crystal; space group; functional; result
Sc2TiNb3Mo3Ga3; Cmm2, no. 35; r2SCAN; "cell volume V (Z = 2) 408.4 Å³; volume per atom 17.02 Å³"
TaReS3Se; P3m1, no. 156; PBE+D3(BJ); conventional cell volume (12 atoms) 221.4 Å³
SrCu2SiS4; I-42m, no. 121; r²SCAN+rVV10; cell volume (Z = 2) 310.4 Å³
Mg3HgBe4Te8; P-4, no. 81; r²SCAN+rVV10; "unit-cell volume 439.7 Å³; number of formula units Z 1; volume per atom 27.48 Å³"